formula & space group & theory & result \\
\hline
monoclinic ordered K$_{1.5}$Li$_{0.5}$HfS$_3$ & C2/m & r²SCAN & mean Bader basin volume (K) 20.3 Å³; mean Bader basin volume (Li) 4.0 Å³; mean Bader basin volume (Hf) 12.4 Å³; mean Bader basin volume (S) 31.1 Å³ \\
MgTa2Ir2 & P4/mbm & r²SCAN & mean Bader basin volume (Mg) 6.6 Å³; mean Bader basin volume (Ta) 15.2 Å³; mean Bader basin volume (Ir) 24.3 Å³ \\
tetragonal AuCu$_{12}$Pt$_3$ & P4/mmm & r²SCAN & mean Bader basin volume (Pt) 17.7 Å³; mean Bader basin volume (Cu) 10.9 Å³; mean Bader basin volume (Au) 17.9 Å³ \\
Pd5AlSn & P4/mmm & r²SCAN & mean Bader basin volume (Pd) 18.1 Å³; mean Bader basin volume (Al) 7.3 Å³; mean Bader basin volume (Sn) 17.6 Å³ \\
rhombohedral Al$_3$Zn$_2$Ag$_6$ & R-3m & r²SCAN & mean Bader basin volume (Ag) 18.5 Å³; mean Bader basin volume (Zn) 14.4 Å³; mean Bader basin volume (Al) 13.1 Å³ \\
orthorhombic C$_{11}$H$_8$N$_2$ & Fdd2 & r²SCAN+rVV10 & mean Bader basin volume (C) 10.7 Å³; mean Bader basin volume (H) 6.3 Å³; mean Bader basin volume (N) 17.2 Å³ \\
LiTlZrF6 & P-31c & r²SCAN & mean Bader basin volume (Li) 3.0 Å³; mean Bader basin volume (Tl) 32.1 Å³; mean Bader basin volume (Zr) 9.9 Å³; mean Bader basin volume (F) 16.9 Å³ \\
orthorhombic Zn$_5$Mg$_6$Sr$_3$ & Pmmn & r²SCAN & mean Bader basin volume (Sr) 21.5 Å³; mean Bader basin volume (Mg) 11.4 Å³; mean Bader basin volume (Zn) 40.8 Å³ \\
trigonal InAu$_6$La$_2$ & P-3m1 & r²SCAN & mean Bader basin volume (La) 21.4 Å³; mean Bader basin volume (Au) 23.8 Å³; mean Bader basin volume (In) 18.3 Å³ \\
Pt3Ga7 & Im-3m & r²SCAN & mean Bader basin volume (Pt) 22.0 Å³; mean Bader basin volume (Ga) 14.9 Å³ \\
hexagonal Bi$_2$InZr$_6$ & P-62m & r²SCAN & mean Bader basin volume (Zr) 19.7 Å³; mean Bader basin volume (In) 28.0 Å³; mean Bader basin volume (Bi) 33.6 Å³ \\
orthorhombic WKRb$_2$O$_3$F$_3$ & Fmm2 & r²SCAN & mean Bader basin volume (Rb) 26.7 Å³; mean Bader basin volume (K) 17.9 Å³; mean Bader basin volume (W) 8.9 Å³; mean Bader basin volume (O) 17.5 Å³; mean Bader basin volume (F) 15.6 Å³ \\
orthorhombic SnAu$_4$Ba & Cmcm & r²SCAN & mean Bader basin volume (Ba) 26.8 Å³; mean Bader basin volume (Au) 27.0 Å³; mean Bader basin volume (Sn) 18.1 Å³ \\
rhombohedral Zn$_2$Co$_7$Y$_3$ & R-3m & r²SCAN & mean Bader basin volume (Y) 14.7 Å³; mean Bader basin volume (Co) 15.6 Å³; mean Bader basin volume (Zn) 14.3 Å³ \\
trigonal Ag$_6$SbO$_6$ & P-31c & r²SCAN & mean Bader basin volume (Ag) 17.4 Å³; mean Bader basin volume (Sb) 9.2 Å³; mean Bader basin volume (O) 11.8 Å³ \\
triclinic PdSe$_6$I$_2$ & P-1 & r²SCAN+rVV10 & mean Bader basin volume (Pd) 19.5 Å³; mean Bader basin volume (Se) 26.8 Å³; mean Bader basin volume (I) 38.8 Å³ \\
MgZr2Zn & P4mm & r²SCAN & mean Bader basin volume (Mg) 9.2 Å³; mean Bader basin volume (Zr) 23.6 Å³; mean Bader basin volume (Zn) 25.7 Å³ \\
tetragonal PdHf$_2$ & I4/mmm & r²SCAN & mean Bader basin volume (Hf) 17.1 Å³; mean Bader basin volume (Pd) 22.3 Å³ \\
rhombohedral ordered MnFe$_2$Ge$_{0.25}$Si$_{0.75}$ & R-3m & r²SCAN & mean Bader basin volume (Mn) 9.6 Å³; mean Bader basin volume (Fe) 11.1 Å³; mean Bader basin volume (Ge) 13.1 Å³; mean Bader basin volume (Si) 11.8 Å³ \\
Mg2Ni2Sn & Immm & r²SCAN & mean Bader basin volume (Mg) 6.3 Å³; mean Bader basin volume (Ni) 21.6 Å³; mean Bader basin volume (Sn) 26.9 Å³ \\
triclinic C$_{22}$H$_{20}$Ag$_2$F$_6$N$_4$O$_6$S$_2$ & P-1 & r²SCAN+rVV10 & mean Bader basin volume (F) 14.8 Å³ \\
orthorhombic InIrCa & Pnma & r²SCAN & mean Bader basin volume (Ca) 13.7 Å³; mean Bader basin volume (Ir) 30.7 Å³; mean Bader basin volume (In) 21.1 Å³ \\
LaCoRhSn2 & P4/nmm & r²SCAN & mean Bader basin volume (La) 22.4 Å³; mean Bader basin volume (Co) 17.2 Å³; mean Bader basin volume (Rh) 21.3 Å³; mean Bader basin volume (Sn) 22.2 Å³ \\
trigonal Al$_7$Mg$_2$ & P-31m & r²SCAN & mean Bader basin volume (Mg) 6.3 Å³; mean Bader basin volume (Al) 20.4 Å³ \\
Mn2Fe3Zn & P4/mmm & r²SCAN & mean Bader basin volume (Mn) 12.3 Å³; mean Bader basin volume (Fe) 13.1 Å³; mean Bader basin volume (Zn) 13.1 Å³ \\
rhombohedral HfSrSb$_2$ & R-3m & r²SCAN+rVV10 & mean Bader basin volume (Sr) 20.1 Å³; mean Bader basin volume (Hf) 16.5 Å³; mean Bader basin volume (Sb) 41.0 Å³ \\
P2NHF4 & P21/c & r²SCAN+rVV10 & mean Bader basin volume (P) 14.6 Å³; mean Bader basin volume (N) 15.4 Å³; mean Bader basin volume (H) 3.1 Å³; mean Bader basin volume (F) 15.5 Å³ \\
tetragonal MoY$_2$O$_6$ & I4$_1$/acd & r²SCAN & mean Bader basin volume (Y) 12.4 Å³; mean Bader basin volume (Mo) 9.4 Å³; mean Bader basin volume (O) 13.6 Å³ \\
monoclinic Sn$_6$SbTe$_3$Se$_2$ & C2/m & r²SCAN+rVV10 & mean Bader basin volume (Sn) 24.9 Å³; mean Bader basin volume (Sb) 33.0 Å³; mean Bader basin volume (Te) 36.2 Å³; mean Bader basin volume (Se) 30.3 Å³ \\
orthorhombic AlLu$_2$Si$_2$ & Immm & r²SCAN & mean Bader basin volume (Lu) 15.4 Å³; mean Bader basin volume (Al) 13.5 Å³; mean Bader basin volume (Si) 25.1 Å³ \\
cubic Mn$_{13}$Tb$_{10}$C$_{18}$ & I-43m & r²SCAN & mean Bader basin volume (Tb) 14.8 Å³; mean Bader basin volume (Mn) 11.4 Å³; mean Bader basin volume (C) 12.9 Å³ \\
Bi2W3O10(TeO3)2 & C2/c & r²SCAN & mean Bader basin volume (Bi) 17.1 Å³; mean Bader basin volume (W) 9.0 Å³; mean Bader basin volume (Te) 18.9 Å³; mean Bader basin volume (O) 13.8 Å³ \\